crystal	space group	functional	result
WC-type MoN(10-10) surface	P-6m2	RPBE	adsorption energy of atomic hydrogen at the GGA-RPBE level -0.46 eV; adsorption energy of atomic nitrogen at the GGA-RPBE level 0.15 eV; hydrogen adsorption energy minus nitrogen adsorption energy calculated with the RPBE functional -0.61 eV
MnCoB3(131) surface	Cmcm	RPBE	adsorption energy of atomic hydrogen at the GGA-RPBE level -0.30 eV; adsorption energy of OH calculated with the RPBE functional -0.55 eV; RPBE-calculated ΔE_ads(H) − ΔE_ads(OH) 0.25 eV